Calculated properties

Ga5PAs4 (R3m, No. 160)
functional: DFT-PBEsol
volume of the unit cell (hexagonal axes): 664.0 Å³
number of formula units Z: 3

TiMnGa2 (P4/mmm, No. 123)
functional: DFT (r2SCAN)
unit cell volume: 59.24 Å³
number of atoms in the cell: 4

AuCu5Ga2 (I4/mmm, No. 139)
functional: DFT (r2SCAN)
volume of the conventional unit cell: 209.0 Å³
number of formula units Z: 2
volume per atom: 13.06 Å³

Au4InSi (P-1)
functional: DFT (r2SCAN)
cell volume (12 atoms): 235.4 Å³
volume per atom: 19.62 Å³

GePb2O6 (C222)
functional: DFT-PBE
unit cell volume: 409.8 Å³
number of atoms in the cell: 18

LuThPd (Pnma, No. 62)
functional: DFT (r2SCAN)
unit cell volume: 306.7 Å³
number of formula units Z: 4

Zn2SeS (P3m1, No. 156)
functional: Stillinger-Weber (force field)
unit cell volume: 170.6 Å³
number of atoms in the cell: 8
volume per atom: 21.32 Å³

ScTiRh4Ge4 (Cmmm)
functional: DFT-PBEsol
volume of the conventional unit cell: 319.8 Å³
number of atoms in the cell: 20

La4Ru2Zn3 (C2/m)
functional: DFT (r2SCAN)
unit-cell volume (18 atoms): 446.0 Å³
volume per atom: 24.78 Å³

MgAu2O4 (C2/c, No. 15)
functional: DFT (r2SCAN)
unit cell volume (28 atoms): 334.0 Å³

CsCl-type NiGa
functional: DFT (LDA)
cell volume V: 22.92 Å³
number of atoms in the cell: 2

Li3EuMoN4 (P-43m, No. 215)
functional: DFT (r2SCAN)
cell volume (Z = 1): 123.4 Å³

U3Co3Sb4 (I-43d)
functional: DFT (r2SCAN)
unit cell volume: 825.6 Å³
number of atoms in the cell: 40
volume per atom: 20.64 Å³

HfZrMoNi (P4mm)
functional: BEEF-vdW
conventional cell volume: 70.39 Å³
number of atoms in the cell: 4

Ti2Al2C3O (P-3m1, No. 164)
functional: DFT (r2SCAN)
unit cell volume: 86.24 Å³
number of atoms in the cell: 8

GdTaIr2Sb2 (I-42d, No. 122)
functional: DFT (r2SCAN)
volume of the unit cell: 518.9 Å³
number of formula units Z: 4

Pt2Au (I4/mmm)
functional: PET-MAD-S 1.6 (machine-learned potential)
volume of the unit cell: 96.67 Å³
number of atoms in the cell: 6
volume per atom: 16.11 Å³

LiCu3Sn2 (P-3m1)
functional: PET-MAD-S 1.6 (machine-learned potential)
conventional cell volume (12 atoms): 215.3 Å³

Rh7Ge (Cmmm, No. 65)
functional: DFT (r2SCAN)
unit cell volume (Z = 2): 220.3 Å³

Cd7HgS8 (Cm, No. 8)
functional: DFT-PBEsol
conventional cell volume: 797.0 Å³
number of formula units Z: 2

Ti2VSi2 (P4/mbm, No. 127)
functional: hybrid DFT (HSE06)
cell volume V: 142.4 Å³
number of formula units Z: 2

jervisite (NaScSi2O6)
functional: DFT (r2SCAN)
unit cell volume (40 atoms): 456.0 Å³

orthorhombic InS (Pnnm)
functional: DFT (r2SCAN)
remark: doubtful: it relaxed to a cell whose proportions differ from the given one's by over 8%
cell volume V (Z = 4): 199.0 Å³

Fe4O5 (Cmcm, No. 63)
functional: DFT (LDA)
conventional cell volume (36 atoms): 313.2 Å³